Cu5Au6Ge in Cmmm, #65 | DFT-r2SCAN | ratio of absorption cross-section to particle volume for a small sphere suspended in water at wavelengths of 400 to 700 nm: 25 μm²/μm³ | ratio of absorption cross-section to particle volume for a small sphere suspended in water at wavelengths of 700 to 1350 nm: 2.2 μm²/μm³
Ag2TeSe2S in Cc, #9 | r2SCAN+SOC (remark: The undoped crystal's own electrons and holes change the coefficient by 10 μV/K or more up to 10¹⁸ per cm³ at 600 K and up to 10¹⁹ at 900 K, and the second set's often at heavier doping and lower temperature too. Those values hang on the gap, and on giving electrons and holes the same relaxation time. r2SCAN usually makes a gap too narrow. HSE06 gives these bands a gap of 1.24 eV) | Seebeck coefficient along the maximum-conductivity direction at zero doping and T = 600 K: 128 μV/K | Seebeck coefficient along the maximum-conductivity direction at zero doping and T = 900 K: 84 μV/K | intrinsic S at T = 600 K along the principal axis with the second-largest σ: -220 μV/K | intrinsic S at T = 900 K along the principal axis with the second-largest σ: -83 μV/K | intrinsic Seebeck coefficient along the least conductive principal axis at 600 K: -110 μV/K | intrinsic Seebeck coefficient along the least conductive principal axis at 900 K: -39 μV/K